CHGNet 0.3.0 (machine-learned potential) predicts that Hf (Fm-3m) has a unit cell volume (4 atoms) of 89.55 Å³.
PBEsol+D3(BJ) predicts that HgTe (P6422) has a unit cell volume (Z = 3) of 176.3 Å³.
PET-OMat-S+D3(BJ) (machine-learned potential) predicts that Y2AlN3 (#146) has a unit cell volume (hexagonal axes, 36 atoms) of 539.3 Å³ and a volume per atom of 14.98 Å³.
DFT (r2SCAN) predicts that RbC4O3N2H4I (#14) has a unit cell volume (60 atoms) of 900.6 Å³.
revPBE+D3(BJ) gives w-BN (P63mc) a unit cell volume (4 atoms) of 23.27 Å³.
DFT-PBEsol gives ScInN2 (R-3m) a unit cell volume (hexagonal axes) of 285.1 Å³, a number of atoms in the cell of 24 and a volume per atom of 11.88 Å³.
DFT (r2SCAN) predicts that Ag2InBTe4 (#82) has a unit cell volume of 465.0 Å³ and a number of formula units Z of 2.
PET-OMAD-S (machine-learned potential) gives Nb3Ta (#69) a unit cell volume of 562.7 Å³, a number of formula units Z of 8 and a volume per atom of 17.58 Å³.
DFT (LDA) predicts that LiMgH3 (R3c) has a unit cell volume (hexagonal axes, Z = 6) of 265.9 Å³ and a volume per atom of 8.863 Å³.
DFT-PBE predicts that Ir2Pt2GeSi (P3m1) has a unit cell volume of 93.91 Å³, a number of atoms in the cell of 6 and a volume per atom of 15.65 Å³.
r2SCAN+rVV10 gives KPb2Cl5 (#14) (remark: it relaxed far from the starting structure) a unit cell volume (Z = 4) of 860.5 Å³ and a volume per atom of 26.89 Å³.
DFT (r2SCAN) predicts that SrRh4As2 (#136) has a unit cell volume of 234.5 Å³ and a number of atoms in the cell of 14.
r2SCAN+rVV10 gives PaTe2 (P-3m1) a unit cell volume of 112.4 Å³, a number of formula units Z of 1 and a volume per atom of 37.45 Å³.
SevenNet-0 (machine-learned potential) gives In2GaTe2Se (#107) a unit cell volume of 345.1 Å³ and a number of atoms in the cell of 12.
DFT (r2SCAN) gives CePtSi2 (Cmcm) a unit cell volume of 305.1 Å³ and a number of atoms in the cell of 16.
DFT (LDA) predicts that FeIr4Zn2Sn (#123) has a unit cell volume (Z = 1) of 110.6 Å³.